DFT results

r2SCAN+rVV10 run on C12H12AgN3O3S [P-1] finished: slope of Eg versus pressure = -65.2 meV/GPa, calculated change in band gap per unit volumetric strain = 0.85 eV, calculated derivative of the smallest direct gap with respect to ln V = 0.44 eV, modulus of hydrostatic compression = 13.1 GPa
r2SCAN with spin–orbit coupling run on BaSrTa2O7 [#71], p-type carriers finished: S (600 K, doping 1e+18 cm⁻³) = 724 uV/K, S (600 K, doping 1e+19 cm⁻³) = 526 uV/K, S (600 K, doping 1e+20 cm⁻³) = 328 uV/K, S (600 K, doping 1e+21 cm⁻³) = 140 uV/K
DD-RSH-CAM run on ZnZrF6 [#163], on the lattice of ZnTiF6 finished: calculated minimum direct energy gap = 12.45 eV
HSE06 run on Cu2O [Pn-3m], vacancy of O next to interstitial H (remark: shallow levels aren't counted) finished: lower limit of the stable charge-state range = -1 e
r2SCAN run on AgAuZn [Imm2] finished: ε″ (interband, 3 eV) = 5.7, ε″ (interband, 5 eV) = 3.6
r2SCAN run on Ag14SnGe [#38] finished: calculated band gap with SOC = 0.00 eV
r2SCAN run on La3Ru2Au [#123] finished: colour parameter L* = 79, a* (CIELAB colour) = -1, color parameter b* = -1, chroma C* = 1
r2SCAN run on Fe11Si5 [Pm-3m] finished: calculated band gap = 0.00 eV
r2SCAN run on Mg4PdAg3 [#123] finished: mean net atomic charge of Mg from Bader analysis = 1.56 e, mean net atomic charge of Pd from Bader analysis = -1.81 e, mean net atomic charge of Ag from Bader analysis = -1.48 e
r2SCAN run on LiMgPdSn [#216] finished: ρ = 6.28 g cm⁻³, energy relative to competing phases = -32 meV/atom, D(EF) = 0.26 per eV per atom
HSE06 run on KRuAlH6 [P312] finished: ρ = 2.812 g cm⁻³, avg. NN distance rNN = 1.802 Å, unit-cell parameter a = 4.436 Å, unit-cell edge length c = 6.002 Å, average distance from the Ru site to its 6 nearest neighbors = 1.693 Å
HSE06 with spin–orbit coupling run on In2Te2S [#109] finished: intrinsic thermopower at 900 K = 164 uV/K
r2SCAN and PBEsol+U run on Cr4Se3S3 [#146] finished: static k value = 22.4
r2SCAN run on La2Pd2Zn [P4/mbm] finished: La-5d N(EF) per eV per La atom = 0.88, La-4f N(EF) per eV per La atom = 0.090, Pd-4d N(EF) per eV per Pd atom = 0.087, Zn-3d N(EF) per eV per Zn atom = 0.005
r2SCAN+rVV10 run on amorphous In0.18Ge0.3Te0.52 (remark: a learned potential made the glass; this method failed its lab check; its conductivities tend to be low) finished: κAF at 100 K = 0.147 W m-1 K-1, κAF at 150 K = 0.153 W m-1 K-1, κAF at 200 K = 0.156 W m-1 K-1, κAF at 250 K = 0.157 W m-1 K-1, κAF at 400 K = 0.158 W m-1 K-1, κAF at 500 K = 0.159 W m-1 K-1
r2SCAN run on NdYbS3 [Cmcm], at 600 K finished: phonon thermal conductivity (κph) = 1.2 W m-1 K-1, κ_lat without phonon-isotope scattering = 1.2 W m-1 K-1, lattice thermal conductivity κL for 100 nm grains = 1.0 W m-1 K-1, lattice thermal diffusivity = 0.71 mm²/s, ρc_v = 1.75 MJ/(m³ K), specific-heat-weighted anharmonic phonon linewidth in percent of frequency = 4.3
r2SCAN with spin–orbit coupling run on Co3Rh3Pt2 [#47] finished: total spin magnetisation (μ₀M_spin) = 1.00 T
MACE-MPA-0 (machine-learned potential) run on La6Sn3N2 [#139] finished: atomic volume = 29.6 Å^3/atom
r2SCAN run on Mo5As4(310) surface [#87], As termination above Mo, As and Mo finished: electron work function = 4.52 eV
r2SCAN with spin–orbit coupling run on DyCuPb [#186] (remark: The undoped crystal's own electrons and holes change the coefficient by 10 μV/K or more up to 10²⁰ per cm³ at 300 K, up to 10²⁰ at 600 K and up to 10²¹ at 900 K, and the second set's often at heavier doping and lower temperature too. Those values, of which some even have their sign reversed, hang on the overlap, and on giving electrons and holes the same relaxation time. r2SCAN can close a real gap. In the DFT code and without spin-orbit coupling, HSE06 gives these bands no gap) finished: intrinsic a-axis conductivity normalised by the relaxation time τ at room temperature = 93 ×10¹⁸ per Ω m s, intrinsic a-axis conductivity normalised by the relaxation time τ at 600 K = 92 ×10¹⁸ per Ω m s, intrinsic a-axis conductivity normalised by the relaxation time τ at 900 K = 92 ×10¹⁸ per Ω m s, c-axis electrical conductivity per relaxation time σ/τ of the undoped material at room temperature = 32 ×10¹⁸ per Ω m s, c-axis electrical conductivity per relaxation time σ/τ of the undoped material at 600 K = 33 ×10¹⁸ per Ω m s, c-axis electrical conductivity per relaxation time σ/τ of the undoped material at 900 K = 36 ×10¹⁸ per Ω m s
r2SCAN run on MgSiTeO6 [#163] finished: convex hull distance ΔE_hull = 49 meV/atom, cohesive energy per atom = 5.00 eV/atom, ρ = 4.97 g cm⁻³, ΔEf with SOC = -2.133 eV/atom
r2SCAN run on LiSi2N3 [#36] finished: heat of formation = -1.32 eV/atom
r2SCAN run on ScHfRhCu [F-43m] finished: intraband plasma frequency = 5.04 eV, rms electron group velocity at EF = 5.10 ×10⁵ m/s, product of resistivity and mean free path = 10.3 ×10⁻¹⁶ Ω m²
r2SCAN run on K4Au7Ge2 [#166] finished: average interband dielectric loss factor ε″ over the 800–2500 nm band = 14